DFT results

Crystal & Space group & Method & Unit-cell volume [Å³] & Number of formula units Z \\
\hline
Sn2WZrSe6S2 & C2/m & r2SCAN+D3(BJ)-ATM & 603.8 & 2 \\